Calculated properties

Compound  Method  Heat capacity at constant volume (50 K) [J/(mol K)]  Heat capacity at constant volume (100 K) [J/(mol K)]  Heat capacity at constant volume (200 K) [J/(mol K)]  Heat capacity at constant volume (298 K) [J/(mol K)]  Heat capacity at constant volume (600 K) [J/(mol K)]  Heat capacity at constant volume (1000 K) [J/(mol K)]
CrB-type ScGa  DFT (r2SCAN)  12.2  31.4  44.0  47.0  49.2  49.6